DFT results

r²SCAN run on calcium oxide (CaO) (space group #194) finished: mean Bader charge on calcium atoms = 1.52 e, mean Bader charge on oxygen atoms = -1.52 e
r²SCAN run on C14 Os2Pr finished: mean Bader charge on praseodymium atoms = 1.47 e, mean Bader charge on osmium atoms = -0.74 e
r²SCAN+U run on CrO5Ti2 (space group #2) finished: mean Bader charge on chromium atoms = 1.89 e, mean Bader charge on titanium atoms = 2.21 e, mean Bader charge on oxygen atoms = -1.26 e
r²SCAN run on AcN3U (space group #221) finished: mean Bader charge on actinium atoms = 2.14 e, mean Bader charge on uranium atoms = 2.52 e, mean Bader charge on nitrogen atoms = -1.55 e
r²SCAN run on Hf2IrPt5 (space group #55) finished: mean Bader charge on hafnium atoms = 1.98 e, mean Bader charge on iridium atoms = -0.62 e, mean Bader charge on platinum atoms = -0.67 e
r²SCAN run on Mo3Nb6Rh (space group #11) finished: mean Bader charge on niobium atoms = 0.53 e, mean Bader charge on molybdenum atoms = -0.60 e, mean Bader charge on rhodium atoms = -1.37 e
r²SCAN run on Y2Pd4ZnAl3 (space group P-4m2) finished: mean Bader charge on yttrium atoms = 1.78 e, mean Bader charge on palladium atoms = -2.02 e, mean Bader charge on zinc atoms = 0.05 e, mean Bader charge on aluminum atoms = 1.49 e
r²SCAN+rVV10 run on Ba6HgI2Te3 (space group #12) finished: mean Bader charge on barium atoms = 1.32 e, mean Bader charge on mercury atoms = -1.65 e, mean Bader charge on tellurium atoms = -1.48 e, mean Bader charge on iodine atoms = -0.90 e
r²SCAN+rVV10 run on C16H16N2O3 (space group #2) finished: mean Bader charge on carbon atoms = 0.30 e, mean Bader charge on hydrogen atoms = 0.09 e, mean Bader charge on oxygen atoms = -1.20 e, mean Bader charge on nitrogen atoms = -1.29 e
r²SCAN run on MgNi8Zr3 (space group #160) finished: mean Bader charge on magnesium atoms = 1.55 e, mean Bader charge on zirconium atoms = 1.46 e, mean Bader charge on nickel atoms = -0.74 e
r²SCAN run on Ag2In3Y3 (space group #189) finished: mean Bader charge on yttrium atoms = 1.62 e, mean Bader charge on silver atoms = -1.34 e, mean Bader charge on indium atoms = -0.72 e
r²SCAN run on AlC2Hf4O (space group #187) finished: mean Bader charge on hafnium atoms = 1.71 e, mean Bader charge on aluminum atoms = -0.86 e, mean Bader charge on carbon atoms = -2.26 e, mean Bader charge on oxygen atoms = -1.47 e